DFT results

formula; symmetry; method; remark; net moment [μB/formula unit]
monoclinic Hf6Fe2N; P21/c; r2SCAN; -; 0.00
monoclinic NbV3Au4Al4; C2/m; PBEsol; not the ground state; 4.98
triclinic BaHfSnTe5; P1; r2SCAN; -; 0.00
Ba3Cu5O10; P-1; r2SCAN; -; 0.00
tetragonal Ti5Co4Pt; P4/mmm; v2-sregTM; "doubtful; other calculations of this phase find no net moment"; 3.40
hexagonal Zr5CN4; P63/mmc; r2SCAN; -; 0.00
tetragonal Mn2ZnGe2O7; P-421m; r2SCAN; -; 0.00
tetragonal ErAu4; I4/m; r2SCAN-L; other calculations of this phase find no net moment; 2.77
cubic Pt2Al3Si; Pn-3m; r2SCAN+rVV10; -; 0.00
CoNi; P4/nmm; LDA; -; 2.15
orthorhombic Ba2Sb; Pnma; r2SCAN+rVV10; -; 0.98
rhombohedral Ba2Sr(PO4)2; R-3m; r2SCAN+rVV10; -; 0.00